First-principles data

* defect chalcopyrite HgGa₂Te₄: DD-r²SCANH with spin-orbit coupling DD-r²SCANH direct–fundamental gap difference E_g,dir − E_g 0.00 eV